RbAuUSe3 in Cmcm was studied in r²SCAN+rVV10 shifted to the HSE06 gap, where its refractive index at 589 nm (along a) equals 2.86, its refractive index at 589 nm (along b) equals 2.47 and its refractive index at 589 nm (along c) equals 3.21.

Zn4Se3S in R3m was studied in DFT-r2SCAN, where its static dielectric constant equals 9.3.

Lu₅Ge₃ (10-11) in P6₃/mcm was studied in DFT-r2SCAN, where its work function equals 3.37 eV.

Co₁₀Mn₄CrSi₅ in R-3m was studied in DFT-r2SCAN, where its mean Bader charge (Cr) equals 0.80 e, its mean Bader charge (Mn) equals 0.62 e, its mean Bader charge (Co) equals -0.39 e and its mean Bader charge (Si) equals 0.12 e.

HgLiNaTe₂ in I-4m2 was studied in AM05, where its electron effective mass equals 0.07 m_e.

Ta₇P₄ in C2/m was studied in DFT-r2SCAN, where its states at the Fermi level per eV per atom of its element (Ta 5d) equals 0.63 and its states at the Fermi level per eV per atom of its element (P 3p) equals 0.088.

Fe₃CrSe₄ in P-43m was studied in PBEsol+DMFT, where its calculated band gap equals 0.00 eV.

Within DFT-r2SCAN, Sn₂RuNiNb₂ in I-42d is found to have an elastic constant (C11) of 269 GPa, an elastic constant (C12) of 111 GPa, an elastic constant (C13) of 110 GPa, an elastic constant (C33) of 267 GPa, an elastic constant (C44) of 70.5 GPa and an elastic constant (C66) of 70.1 GPa.

The (10-10) surface of YMgPd in P-62m (ending in Y over Pd) was studied in DFT-r2SCAN, where its work function equals 3.14 eV.

Within DFT-PBEsol, ZrZnO₃ in I4/mcm is found to have a volume of 12.2 Å³/atom.

Within HSE12s, Pt₄V in C2/m is found to have a density of states within about 0.4 eV of the Fermi level of 0.841 states/eV per atom.

HoSI in Pmmn was studied in r²SCAN+rVV10, where its mean phonon frequency (Ho) equals 107 cm-1, its mean phonon frequency (S) equals 243 cm-1 and its mean phonon frequency (I) equals 77 cm-1.

Within DFT-r2SCAN, the (110) surface of zircon-type YAsO4 in I41/amd (ending in 2 O over YAs) is found to have an outer atoms move out from slab middle (O) of 0.05 Å.

Sb₂O₃F₄ (100) in C2/c was studied in DFT-r2SCAN, where its surface energy equals 0.05 J/m2.

BaCuF5 in Imma was studied in DFT-r2SCAN, where its gap slope with pressure equals -12.8 meV/GPa, its calculated gap slope with log volume equals 0.82 eV, its calculated least direct gap slope with log volume equals 0.36 eV, its log moment slope with log volume equals -0.08 and its hydrostatic bulk modulus equals 64.2 GPa.

Cu₂V₃ in I4/mmm was studied in DFT-r2SCAN, where its bulk modulus equals 154 GPa.

SnAu₂SrS₄ in I222 was studied in r²SCAN+rVV10, where its shear modulus equals 8.6 GPa, its Young's modulus equals 23.7 GPa, its Poisson ratio equals 0.38, its density equals 6.07 g/cm³, its hydrostatic bulk modulus equals 31.5 GPa and its universal anisotropy index equals 4.8.

As measured, V3O5 (P2/c) has an electronic permittivity of 3.3 (semiconducting low-temperature phase, single crystal, 296 K, reflectance spectra). V₃O₅ in P2/c was studied in PBEsol+U, on the structure from r²SCAN+U, where its electronic permittivity equals 10.30.

Within derived from diffusion Monte Carlo on cohesion (with LDA's fixed nodes) and from the RPA on formation and cohesion (on r²SCAN's orbitals), Al₄BaSe₇ in Pc is found to have a shortfall of the RPA's cohesive energy of 0.20 eV per atom.

NaNb2O4(AsO4) in P21/c was studied in DFT-r2SCAN, where its mean Bader charge (Na) equals 0.91 e, its mean Bader charge (Nb) equals 2.87 e, its mean Bader charge (As) equals 2.89 e and its mean Bader charge (O) equals -1.19 e.

Within AFQMC on the volume (against r²SCAN), inverse perovskite AuRb₃O is found to have a correction by AFQMC to the volume of -0.8 %.

Within r²SCAN+rVV10, VCs₂At₅ in Fmm2 is found to have a mean Bader charge (Cs) of 0.81 e, a mean Bader charge (V) of 1.25 e and a mean Bader charge (At) of -0.58 e.

ScHgRbF₆ in P312 was studied in r²SCAN+rVV10, where its volume equals 18.6 Å³/atom.

Sb₂Te₃/WS₂ bilayer was studied in HSE06 with r²SCAN's spin-orbit shift, where its calculated lower sheet's gap equals 2.04 eV and its calculated upper sheet's gap equals 0.718 eV.